First-principles data

Formula; Symmetry; Functional; Remark; Result
IrS₄; P2₁/m, #11; r²SCAN+rVV10; -; net moment 0.00 μB/formula unit
KCrP2O7; C2; PBE; another spin order may be lower; total spin moment 3.00 μB per formula unit
LaFeO3; Imma; LDA; other calculations of this phase find no net moment; total magnetic moment 2.53 μB per formula unit
MnInAl₂; I4/mcm, #140; r²SCAN; -; total spin moment 0.00 μB/formula unit
Cu₆InO₈; Fm3̄m, #225; r²SCAN; -; total magnetic moment 0.90 μB per formula unit
ScReMn2Fe6Ge2; P3m1; rVV10; the magnetic order is undecided; magnetic moment 15.61 μB/formula unit
BaMgAsF; R3̄m, #166; r²SCAN+rVV10; -; net magnetisation per formula unit 0.00 Bohr magnetons
Pd₇Ge; Fm3̄m, #225; r²SCAN; -; net magnetic moment 0.00 μB per formula unit
TiCo; Pm3̄m, #221; r²SCAN; doubtful; total spin moment 0.89 μB per formula unit
Sc3WRe5; P63/mcm; r²SCAN; -; net magnetic moment 0.00 μB per formula unit
Ti₂VO₅; Cmcm, #63; r²SCAN; -; magnetic moment 0.00 μB/formula unit
La₁₅InSi₂₄O₇₂; P1, #1; r²SCAN; -; total magnetic moment per formula unit 0.00 μB